r2SCAN+rVV10 gives As7Ge8Te20V (Cm, monoclinic) a formation energy per atom of -0.05 eV/atom.

r2SCAN+rVV10 gives CaBi (P4/mmm) an unscreened Drude plasma frequency ħω_p of 6.49 eV, a lowest unscreened intraband plasma energy over electric-field directions of 2.37 eV, an energy of the lowest-lying plasmon of 11.48 eV, a LSPR quality factor −ε′/ε″ (λ = 633 nm) of 0.17, a solar absorptance of an opaque sample of 35 % and a daylight transmittance of a 10 nm film of 58 %.

r2SCAN+rVV10 gives the (10-1) face of AlBiS3 (P21/c, monoclinic) (S-terminated, with S and S beneath) a Δz of surface S (positive away from the slab center) of 0.11 Å.

r²SCAN gives tetragonal Mo5Si3 (I4/mcm, tetragonal) an ε′(633 nm) of 1.0 and an imaginary part of the dielectric function at 633 nm of 22.

r²SCAN predicts that Y2Ni2Sn (Immm) has a formation energy per atom of -0.61 eV/atom.

r²SCAN gives Bi2MgNi2Zr (I-42d, tetragonal) a bulk modulus B of 98 GPa.

r2SCAN+rVV10 predicts that S3TlYZn (Cmcm, orthorhombic) has a formation energy per atom of -1.43 eV/atom.

r²SCAN predicts that Fe2Si3Zr3 (Cmcm, orthorhombic) has a crystal density of 6.09 g/cc, a signed distance to the hull of all other phases (positive above) of 27 meV/atom, a cohesive energy E_c of 5.79 eV/atom and a DOS at E_F of 0.35 per eV per atom.